| Formula | Space group | Functional | Remark | Result | measured |
|---|---|---|---|---|---|
| 2H-AlCuO2 | P63/mmc | HSE | - | κL along a at room temperature (HSE06, BTE) 51.42 W m⁻¹ K⁻¹; HSE06 phonon thermal conductivity in the b direction at room temperature from Boltzmann transport theory 51.42 W m⁻¹ K⁻¹; c-axis lattice thermal conductivity at room temperature from the Boltzmann transport equation with HSE06 78.91 W m⁻¹ K⁻¹; κ-weighted median phonon MFP (HSE06, BTE, 300 K) 77.0 nm; orientation-averaged phonon thermal conductivity at room temperature excluding phonon-isotope scattering (BTE with the HSE06 hybrid functional) 61.83 W m⁻¹ K⁻¹; fraction of the scattering of heat-carrying phonons arising from four-phonon (4ph) processes in an HSE06 Boltzmann transport calculation at room temperature 6.8 % | AlCuO2 (delafossite, R-3m): thermal conductivity = 3.5 W/(m K) (298 K), thermal conductivity = 3.5 W/(m K) (298 K, bulk material) |
| GdFeO3-type GaTbO3 | - | HSE | - | κL along a at room temperature (HSE06, BTE) 6.18 W m⁻¹ K⁻¹; HSE06 phonon thermal conductivity in the b direction at room temperature from Boltzmann transport theory 6.88 W m⁻¹ K⁻¹; c-axis lattice thermal conductivity at room temperature from the Boltzmann transport equation with HSE06 7.01 W m⁻¹ K⁻¹; κ-weighted median phonon MFP (HSE06, BTE, 300 K) 58.5 nm; orientation-averaged phonon thermal conductivity at room temperature excluding phonon-isotope scattering (BTE with the HSE06 hybrid functional) 6.72 W m⁻¹ K⁻¹; fraction of the scattering of heat-carrying phonons arising from four-phonon (4ph) processes in an HSE06 Boltzmann transport calculation at room temperature 6.3 % | - |
| V2BiGdO8 | I-4m2 | HSE | without scattering by spins | κL along a at room temperature (HSE06, BTE) 2.01 W m⁻¹ K⁻¹; HSE06 phonon thermal conductivity in the b direction at room temperature from Boltzmann transport theory 2.01 W m⁻¹ K⁻¹; c-axis lattice thermal conductivity at room temperature from the Boltzmann transport equation with HSE06 3.19 W m⁻¹ K⁻¹; orientation-averaged phonon thermal conductivity at room temperature excluding phonon-isotope scattering (BTE with the HSE06 hybrid functional) 2.41 W m⁻¹ K⁻¹; lattice thermal conductivity along the most conductive direction at room temperature from the Boltzmann transport equation with HSE06 3.19 W m⁻¹ K⁻¹ | - |
| ordered Sc1.5Al0.5N | P63/mmc | HSE | without scattering by electrons; metallic, and in good metals electrons carry most of the heat; the lattice part leaves out scattering by electrons, so may be too high | κL along a at room temperature (HSE06, BTE) 13.42 W m⁻¹ K⁻¹; HSE06 phonon thermal conductivity in the b direction at room temperature from Boltzmann transport theory 13.42 W m⁻¹ K⁻¹; c-axis lattice thermal conductivity at room temperature from the Boltzmann transport equation with HSE06 7.84 W m⁻¹ K⁻¹; orientation-averaged phonon thermal conductivity at room temperature excluding phonon-isotope scattering (BTE with the HSE06 hybrid functional) 11.56 W m⁻¹ K⁻¹; lattice thermal conductivity along the most conductive direction at room temperature from the Boltzmann transport equation with HSE06 13.42 W m⁻¹ K⁻¹ | - |
| Mn2HgCuO6 | C2/m | HSE | without scattering by spins | κL along a at room temperature (HSE06, BTE) 17.28 W m⁻¹ K⁻¹; HSE06 phonon thermal conductivity in the b direction at room temperature from Boltzmann transport theory 47.47 W m⁻¹ K⁻¹; c-axis lattice thermal conductivity at room temperature from the Boltzmann transport equation with HSE06 9.27 W m⁻¹ K⁻¹; orientation-averaged phonon thermal conductivity at room temperature excluding phonon-isotope scattering (BTE with the HSE06 hybrid functional) 26.76 W m⁻¹ K⁻¹; lattice thermal conductivity along the most conductive direction at room temperature from the Boltzmann transport equation with HSE06 47.47 W m⁻¹ K⁻¹ | - |